PBE+D3(BJ) gives a freestanding sheet of antimony sulfide (C2/m, no. 12) (layer number N = 1) a cleavage energy E_cl of 0.31 J/m2. r2SCAN+D3(BJ) predicts that a freestanding sheet of Hf2S6Sn (C2/m, no. 12) (layer number N = 1) has a cleavage energy E_cl of 0.30 J/m2. DFT-LDA gives a sheet of C (Fmmm) (2 layers) a cleavage energy E_cl of 0.13 J/m2. PBE+D3(BJ) gives a sheet of TiMoS4 (Cm) (1 layer) a cleavage energy E_cl of 0.57 J/m2. PBE+D3(BJ) gives a freestanding sheet of SbSe4V (P2/m, no. 10) (layer number N = 1) a cleavage energy E_cl of 0.50 J/m2. r2SCAN+D3(BJ) gives a sheet of rhombohedral Sb2Se3 (R-3m) (3 layers) a cleavage energy E_cl of 0.33 J/m2. rev-vdW-DF2 predicts that a freestanding sheet of NiP2Se6Sn (C2, no. 5) (layer number N = 1) has a cleavage energy E_cl of 0.29 J/m2. PBE+D3(BJ) gives a freestanding sheet of 3R-molybdenum disulphide (5 monolayers) a cleavage energy E_cl of 0.55 J/m2.